First-principles data

wolframite-type GaTaO4 (space group P2/c), -2.4% biaxial strain in the (001) plane by HSE06 => distance from Ta to its farthest first-shell neighbor 2.085 Å, (001) out-of-plane strain 1.963 %